crystal  symmetry  system  theory  remark  result
Ca3AgIn3Sn2  P-62m  -  r²SCAN  metallic, and in good metals electrons carry most of the heat  B/G 1.60; compressional wave velocity 3.98 km s⁻¹; transverse speed of sound 2.32 km s⁻¹; v_m 2.58 km s⁻¹; Debye temperature 258 K; minimum lattice thermal conductivity 0.54 W/(m·K)
La3MgAlS7  P63  fluorine dopant on a sulfur site (FS), site 6c at 0.1 0.58 0.27  HSE  -  transition level (+/-) above E_v 3.02 eV; transition level (+/-) below E_c 0.35 eV